Calculated properties

ThO2, Th migration by the vacancy mechanism, fluorite-type, charge -4 by DFT-r2SCAN (remark: not checked against measurements) → E_mig for a single NN jump of 3.96 Å 5.39 eV
ε-V4Ag2O11 by DFT-r2SCAN → number of electrons in occupied 4d states per Ag atom 9.8, band center ε_4d − E_VBM of occupied Ag states -1.45 eV, number of electrons in occupied 3d states per V atom 2.9, band center ε_3d − E_VBM of occupied V states -4.21 eV, number of electrons in occupied 2p states per O atom 4.8, band center ε_2p − E_VBM of occupied O states -3.43 eV